PbMg$_2$ (space group Fm$\bar{3}$m, #225) by LDA -> cell volume V 305.6 Å³, number of atoms in the cell 12, volume per atom 25.47 Å³